formula, symmetry, theory, remark, result
CdHg2Te3, P3m1, PET-OMAD-S (machine-learned potential), -, cell volume (6 atoms) 207.1 Å³; volume per atom 34.51 Å³
Zn3SSe2, P-3m1, PET-MAD-S 1.6 (machine-learned potential), -, cell volume 107.3 Å³; number of atoms in the cell 6
AlBNSb, Cm, r²SCAN+rVV10, -, cell volume 250.6 Å³; number of atoms in the cell 16
V2WRh9, R-3m, DFT-r2SCAN, -, cell volume (hexagonal axes) 491.8 Å³; number of atoms in the cell 36
Tl2CdBr8, C2/m, r²SCAN+rVV10, -, cell volume (22 atoms) 731.9 Å³
Hf3ZrP4O2, Amm2, MACE-MPA-0 (machine-learned potential), -, cell volume 527.7 Å³; number of formula units Z 2
Y₂AuGa₃, P3m1, DFT-PBEsol, -, cell volume (6 atoms) 120.8 Å³
NbMnCoAl, F4̄3m, DFT-PBE, -, cell volume 209.8 Å³; number of atoms in the cell 16
ScAl₂GaO₆, R3, DFT-r2SCAN, -, cell volume (hexagonal axes) 287.2 Å³; number of formula units Z 3
PbTaSe₂, P6̄m2, r²SCAN+D4, -, cell volume 96.92 Å³; number of formula units Z 1; volume per atom 24.23 Å³
Ge3MoN4, P-1, DFT-r2SCAN, -, cell volume (64 atoms) 900.5 Å³
P₂Se₅ (diphosphorus pentaselenide), P2₁/c, rVV10, -, cell volume 753.8 Å³; number of formula units Z 4; volume per atom 26.92 Å³
Zr3FeSe6, R-3, DFT-r2SCAN, -, cell volume (hexagonal axes) 678.4 Å³; number of formula units Z 3
PrZnSbO, P4/nmm, DFT-HSE06, -, cell volume 169.8 Å³; number of atoms in the cell 8
WOF₄ (tungsten(VI) oxytetrafluoride), P1̄, BLYP, it relaxed far from the starting structure, cell volume (24 atoms) 1587 Å³; volume per atom 66.13 Å³
MgHg₃S₃Se, R3m, DFT-PBEsol, -, cell volume (hexagonal axes) 613.8 Å³; number of formula units Z 3